Computed values

At the DFT (r2SCAN) level, glassy 62.9ZnO·14.3Ga2O3·22.9WO3 (remark: a learned potential made the glass) shows a static dielectric constant of 12.0.

At the hybrid DFT (HSE06) level, YAg3Sc2S6 (space group C2/m) shows an electronic permittivity of 6.28, a refractive index of 2.51, a birefringence of 0.150, a reflectance below the gap of 0.184 and an electronic polarisability of 39.5 Å³ per formula unit.

At the DFT (r2SCAN) level, Sn2AuPd (space group P-3m1, trigonal) shows a states at the Fermi level of 0.32 per eV per atom.

According to DFT (r2SCAN), WBi2O6 (space group P42/mnm, tetragonal) has a mean Bader charge (Bi) of 2.05 e, a mean Bader charge (W) of 3.13 e and a mean Bader charge (O) of -1.21 e.

At the DFT (r2SCAN) level, WHfN2 (space group P-6m2, hexagonal) shows a formation energy of -0.85 eV/atom.

At the DFT (r2SCAN) level, Ni replacing Fe in Pd6FeW (space group P4/mmm, tetragonal) (1 in 4) shows a lattice constant a of 3.890 Å, a lattice constant c of 7.732 Å, a mean distance from the doped site to its 12 nearest neighbours of 2.770 Å and a change in volume per atom of -0.191 %.

According to DFT (r2SCAN), α-Al2O3 has an electron density of states mass of 0.40 m_e, an effective density of conduction states at 300 K of 6.3e+18 per cm³, a distance to the next conduction band of 2.91 eV, a hole mass of 3.4 m_e, a hole density of states mass of 5.6 m_e and an effective density of valence states at 300 K of 3.3e+20 per cm³.

According to r2SCAN+D4, rhombohedral Ge4Sb2Te7 has a formation energy of -0.06 eV/atom. When Ge4Sb2Te7 (R-3m) is measured, the formation enthalpy is -134.9 kJ/mol, or -0.10755 eV/atom (layered tetradymite-like, 298 K, silver-saturated, extrapolated from 455-505 K, EMF of galvanic cells).

According to DFT (r2SCAN), Zr3Ba4O10 (space group I4/mmm, tetragonal) (at 300 K) has a frequency below which heat is carried in 100 nm grains (50%) of 136 cm-1 and a frequency below which heat is carried in 100 nm grains (90%) of 309 cm-1.

According to r2SCAN+rVV10, an orthorhombic Ga(111)/cubic GeTe(110) stack (remark: this method failed a lab check: work of separation) has a work of separation of 0.96 J/m².

At the hybrid DFT (HSE06) level, W vacancy in YWN3 (space group C2/c) (remark: further charges may be stable) shows a transition level above valence band (-1/-2) of 2.94 eV and a transition level below conduction band (-1/-2) of 0.44 eV.

According to r2SCAN shifted to the HSE06 gap, ZnSr2O2Cl2 (space group I4/mmm, tetragonal) has an onset of direct absorption at 1 per μm of 5.34 eV, a computed onset above band gap of 1.98 eV, an onset of direct absorption at 10 per μm of 6.11 eV, a direct absorption at 589 nm of 0.00 per μm and an efficiency of an ideal solar cell 0.5 μm thick by direct absorption of 0.0 %.

At the DFT (r2SCAN) level, Ti3La4O12 (space group P-1, triclinic) shows a shear modulus of 70.4 GPa, a Young's modulus of 179 GPa, a Poisson ratio of 0.27, a density of 5.99 g/cm³, a hydrostatic bulk modulus of 127 GPa and a universal anisotropy index of 0.24.

According to r2SCAN+U, BeCr2O4 (space group Pnma) has a rms displacement along one axis at 298 K (Be) of 0.067 Å, a rms displacement along one axis at 298 K (Cr) of 0.051 Å and a rms displacement along one axis at 298 K (O) of 0.060 Å.

At the r2SCAN+rVV10 level, GdRbTeSe (space group R3m, rhombohedral) shows a mean Bader basin volume (Rb) of 29.0 Å³, a mean Bader basin volume (Gd) of 18.5 Å³, a mean Bader basin volume (Te) of 47.8 Å³ and a mean Bader basin volume (Se) of 40.5 Å³.

According to r2SCAN+U+rVV10, V2KRbCl8 (space group R-3, rhombohedral) has a field gradient Vzz (Rb) of -2.89 ×10²¹ V/m², a field gradient's asymmetry (Rb) of 0.00, a quadrupole coupling size (Rb) of 9.33 MHz, a highest NQR line (Rb) of 4.66 MHz, a field gradient Vzz (K) of 0.174 ×10²¹ V/m² and a field gradient's asymmetry (K) of 0.00.